Within DFT-PBE, Zn2Cd2SSeTe2 in Pmm2 is found to have a cell volume of 228.7 Å³, a number of formula units Z of 1 and a volume per atom of 28.59 Å³.

Within r²SCAN+D3(BJ)-ATM, CaClAt in P4/nmm is found to have a cell volume (Z = 2) of 179.1 Å³ and a volume per atom of 29.85 Å³.

Within PBE+D3(BJ), MoWS4 in P-3m1 is found to have a cell volume of 208.0 Å³ and a number of formula units Z of 2.

TaSi4C5 in R3m was studied in DFT-PBE, where its cell volume (hexagonal axes) equals 338.2 Å³, its number of atoms in the cell equals 30 and its volume per atom equals 11.27 Å³.

GaAl3O6 in P-3m1 was studied in DFT-r2SCAN, where its cell volume equals 92.90 Å³ and its number of formula units Z equals 1.

zinc-blende magnesium selenide was studied in revTPSS, where its cell volume (8 atoms) equals 212.5 Å³ and its volume per atom equals 26.56 Å³.

Within DFT-r2SCAN, YZr2Ga in P4/mmm is found to have a cell volume (4 atoms) of 88.48 Å³ and a volume per atom of 22.12 Å³.

Within rev-vdW-DF2, Hf2TiS3Se3 in Cm is found to have a cell volume (18 atoms) of 403.5 Å³ and a volume per atom of 22.42 Å³.

Within DFT-r2SCAN, NaSbN2 in Pna21 is found to have a cell volume of 249.8 Å³, a number of atoms in the cell of 16 and a volume per atom of 15.61 Å³.

OsIn2Ga in P42/mnm was studied in DFT-PBE, where its cell volume equals 348.0 Å³ and its number of formula units Z equals 4.

SiGe in P63/mmc was studied in GFN1-xTB (tight binding), where its cell volume equals 74.33 Å³ and its number of formula units Z equals 2.

Within DFT-r2SCAN, K4TiSiF12 in P-3m1 is found to have a cell volume of 249.3 Å³, a number of atoms in the cell of 18 and a volume per atom of 13.85 Å³.

AgPdRhF6 in P42nm was studied in DFT-r2SCAN, where its cell volume (Z = 2) equals 254.5 Å³ and its volume per atom equals 14.14 Å³.

Within PBE+D3(BJ), W3MoS6Se2 in Cm is found to have a cell volume of 430.4 Å³ and a number of formula units Z of 2.

Within DFT-r2SCAN, TiV5C4 in P4/m is found to have a cell volume (10 atoms) of 94.56 Å³.

HfZrTi2O8 in Cm was studied in DFT-PBEsol, where its cell volume (24 atoms) equals 305.8 Å³.